Ge3P4 (P-43m) by PET-OMat-S (machine-learned potential) → volume of the unit cell (Z = 1) 145.5 Å³, volume per atom 20.79 Å³
hexagonal ordered K1.5Na1.5Bi (P-6m2) by r2SCAN+D3(BJ) → volume of the unit cell 296.2 Å³, number of atoms in the cell 8
SnGe2C (P-6m2) by AM05 → volume of the unit cell (8 atoms) 154.4 Å³
orthorhombic In3TiAl2Sb6 (Pmm2) by HSE → volume of the unit cell (12 atoms) 391.8 Å³
cubic vanadium metal (Im-3m) by HISS → volume of the unit cell 25.80 Å³, number of atoms in the cell 2
tetragonal NbRh (P4/mmm) by optB88-vdW → volume of the unit cell 31.87 Å³, number of formula units Z 1, volume per atom 15.94 Å³
orthorhombic dicalcium ferrite (Pnma) by r²SCAN → volume of the unit cell 443.9 Å³, number of formula units Z 4, volume per atom 12.33 Å³
orthorhombic CdSnAsP (I2_12_12_1) by r2SCAN+rVV10 → volume of the unit cell 424.9 Å³, number of atoms in the cell 16
trigonal Ge2Si (P3m1) by DFT-LDA → volume of the unit cell (Z = 2) 128.3 Å³, volume per atom 21.38 Å³
rhombohedral GeBiGaS4 (R3m) by DFT-LDA → volume of the unit cell (hexagonal axes, Z = 3) 423.0 Å³, volume per atom 20.14 Å³
Ti6SnPb (Amm2) by HISS → volume of the unit cell 283.0 Å³, number of formula units Z 2
TiNbAl3Pt3 (Pmm2) by r2SCAN+D3(BJ) → volume of the unit cell 243.7 Å³, number of formula units Z 2, volume per atom 15.23 Å³
tetragonal Pd5AuBi (P4/mmm) by MS-PBEl → volume of the unit cell 122.0 Å³, number of formula units Z 1
cubic HfTi3C4 (Pm-3m) by GGA-PBEsol → volume of the unit cell 84.32 Å³, number of formula units Z 1, volume per atom 10.54 Å³
tetragonal Cs2Li2SeTe (P4mm) by AM05 → volume of the unit cell 192.3 Å³, number of formula units Z 1, volume per atom 32.04 Å³
tetragonal Co4NiIn5 (P4/mmm) by r²SCAN (remark: doubtful) → volume of the unit cell (10 atoms) 150.6 Å³
orthorhombic AlB3N2As2 (Pmm2) by DFT-LDA (remark: doubtful: it relaxed to a cell whose proportions differ from the given one's by over 8%) → volume of the unit cell 107.2 Å³, number of formula units Z 1
monoclinic Ga2NbSbO8 (Cm) by GGA-PBEsol → volume of the unit cell (Z = 2) 299.3 Å³
orthorhombic BaAl4S7 (Pmn2_1) by r²SCAN → volume of the unit cell (24 atoms) 552.2 Å³
rhombohedral PtAuAg2 (R-3m) by MACE-MPA-0 (machine-learned potential) → volume of the unit cell (hexagonal axes, 12 atoms) 205.3 Å³
triclinic MoO3·2H2O (P1) by r2SCAN+rVV10 → volume of the unit cell (10 atoms) 106.2 Å³
trigonal GdAl2Si2 (P-3m1) by SevenNet-l3i5 (machine-learned potential) → volume of the unit cell 101.8 Å³, number of formula units Z 1, volume per atom 20.36 Å³
ScTiP2 (R-3m) by GGA-PBEsol → volume of the unit cell (hexagonal axes, 12 atoms) 196.4 Å³, volume per atom 16.37 Å³
orthorhombic Lu2HfIn5 (Cmmm) by HSE12+SOC → volume of the unit cell (Z = 2) 376.8 Å³
rhombohedral Li2Ni3Si (R-3m) by r2SCAN+rVV10 → volume of the unit cell (hexagonal axes, Z = 3) 216.1 Å³
cubic Pd2P (Fm-3m) by PET-OMat-S (machine-learned potential) → volume of the unit cell 187.9 Å³, number of formula units Z 4, volume per atom 15.66 Å³
orthorhombic Cr6B (Cmcm) by r²SCAN → volume of the unit cell (Z = 20) 1616 Å³
NaMgSb (P4/nmm) by SevenNet-l3i5 (machine-learned potential) → volume of the unit cell 166.9 Å³, number of atoms in the cell 6
triclinic Al2SeSCl2 (P-1) by DFT-LDA → volume of the unit cell 278.5 Å³, number of atoms in the cell 12
Rb2PdH4 (P42/mnm) by mBEEF → volume of the unit cell (14 atoms) 307.2 Å³
La6InGe2 (P-62m) by HSE → volume of the unit cell 279.5 Å³, number of atoms in the cell 9
monoclinic SbO(AsO4) (C2/c) by r2SCAN+rVV10 → volume of the unit cell 369.9 Å³, number of formula units Z 4, volume per atom 13.21 Å³